First-principles data

| Compound | Space group | Theory | Result |
|---|---|---|---|
| Mn8N | I4/mmm | r2SCAN meta-GGA | unit cell volume 244.8 Å³; number of atoms in the cell 18 |
| TaCu | Pm-3m | PET-OMAD-S (machine-learned potential) | unit cell volume 29.23 Å³; number of formula units Z 1; volume per atom 14.61 Å³ |
| Nb3Cr | C2/m | r2SCAN meta-GGA | unit cell volume 131.4 Å³; number of formula units Z 2 |
| Cs2PdCl6 | Fm-3m | PET-MAD-S 1.6 (machine-learned potential) | unit cell volume 1100 Å³; number of atoms in the cell 36 |
| Na2La2Sn3O10 | I4/mmm | r2SCAN+D3(BJ) | unit cell volume 471.8 Å³; number of formula units Z 2 |
| Lu2CoGe4 | Cmcm | DFT (PBE) | unit cell volume 525.0 Å³; number of atoms in the cell 28 |
| PbNiIO6 | P312 | r2SCAN meta-GGA | unit cell volume 122.2 Å³; number of formula units Z 1 |
| EuInCdSb2 | P3m1 | DFT (PBEsol) | unit cell volume 145.9 Å³; number of formula units Z 1 |